Calculated properties

| compound | system | theory | remark | result |
|---|---|---|---|---|
| amorphous Hf$_{0.3333}$O$_{0.6667}$ | point defect Au$_{\mathrm{i}}$, site-averaged | HSE06 | this method failed its lab check; a learned potential made the glass | effective correlation energy U (charge +2) -0.48 eV; effective correlation energy U (charge +1) 2.60 eV; effective correlation energy U (charge 0) -0.85 eV |
| amorphous La2Si2O7 | S on O's site, mean over sites | HSE06 | this method failed its lab check; a learned potential made the glass | effective correlation energy U (charge +1) -1.10 eV; effective correlation energy U (charge 0) 4.17 eV |